Crystal, Functional, Unrelaxed work of adhesion [J m-2], Interfacial spacing [angstrom], Contact work function [eV], E_vac(with sheet) − E_vac(without sheet) [eV]
monolayer WSSe (Se side down) on Au(111), r²SCAN+rVV10, 0.603, 2.969, 5.249, -0.131